According to DFT (r2SCAN), perovskite SrVO3 has a volume of the conventional unit cell of 56.67 Å³ and a number of atoms in the cell of 5.

According to PET-OMat-S (machine-learned potential), Ti4AlGaC2 [P-6m2] has a cell volume of 111.3 Å³ and a number of formula units Z of 1.

According to RPBE, orthorhombic Sn2MgO3 [Cmm2] (remark: doubtful: it relaxed to a cell whose proportions differ from the given one's by over 8%) has a unit cell volume of 553.3 Å³ and a number of atoms in the cell of 24.

According to mBEEF, tetragonal Ni3Ga2Al [P4/mmm] has a conventional cell volume (6 atoms) of 70.44 Å³.